r²SCAN run on Sr2ZnGe2O7 melilite finished: F_vib(50 K) = 63 meV atom⁻¹, F_vib(100 K) = 61 meV atom⁻¹, F_vib(200 K) = 49 meV atom⁻¹, F_vib(298 K) = 29 meV atom⁻¹, F_vib(600 K) = -68 meV atom⁻¹, F_vib(1000 K) = -253 meV atom⁻¹
r²SCAN run on sodium hydrogen fluoride (R-3m, No. 166) finished: F_vib(50 K) = 94 meV atom⁻¹, F_vib(100 K) = 92 meV atom⁻¹, F_vib(200 K) = 81 meV atom⁻¹, F_vib(298 K) = 62 meV atom⁻¹, F_vib(600 K) = -28 meV atom⁻¹, F_vib(1000 K) = -197 meV atom⁻¹
r²SCAN run on Ag3Mn3TiS8 (R-3m, No. 166) finished: F_vib(50 K) = 30 meV atom⁻¹, F_vib(100 K) = 25 meV atom⁻¹, F_vib(200 K) = 4 meV atom⁻¹, F_vib(298 K) = -27 meV atom⁻¹, F_vib(600 K) = -167 meV atom⁻¹, F_vib(1000 K) = -412 meV atom⁻¹
r²SCAN run on Zr2FePdBi2 (I-42d, No. 122) finished: F_vib(50 K) = 27 meV atom⁻¹, F_vib(100 K) = 23 meV atom⁻¹, F_vib(200 K) = 2 meV atom⁻¹, F_vib(298 K) = -30 meV atom⁻¹, F_vib(600 K) = -171 meV atom⁻¹, F_vib(1000 K) = -418 meV atom⁻¹
r2SCAN+rVV10 run on CsErZnTe3 (Cmcm, No. 63) finished: F_vib(50 K) = 16 meV atom⁻¹, F_vib(100 K) = 8 meV atom⁻¹, F_vib(200 K) = -24 meV atom⁻¹, F_vib(298 K) = -68 meV atom⁻¹, F_vib(600 K) = -246 meV atom⁻¹, F_vib(1000 K) = -543 meV atom⁻¹
r²SCAN run on GdPS (Pnma, No. 62) finished: F_vib(50 K) = 39 meV atom⁻¹, F_vib(100 K) = 36 meV atom⁻¹, F_vib(200 K) = 20 meV atom⁻¹, F_vib(298 K) = -5 meV atom⁻¹, F_vib(600 K) = -125 meV atom⁻¹, F_vib(1000 K) = -342 meV atom⁻¹
r²SCAN run on Hf3ZrO8 (P1, No. 1) finished: F_vib(50 K) = 68 meV atom⁻¹, F_vib(100 K) = 67 meV atom⁻¹, F_vib(200 K) = 59 meV atom⁻¹, F_vib(298 K) = 44 meV atom⁻¹, F_vib(600 K) = -39 meV atom⁻¹, F_vib(1000 K) = -204 meV atom⁻¹
r2SCAN+rVV10 run on chalcopyrite lithium aluminum ditelluride finished: F_vib(50 K) = 35 meV atom⁻¹, F_vib(100 K) = 30 meV atom⁻¹, F_vib(200 K) = 9 meV atom⁻¹, F_vib(298 K) = -22 meV atom⁻¹, F_vib(600 K) = -159 meV atom⁻¹, F_vib(1000 K) = -398 meV atom⁻¹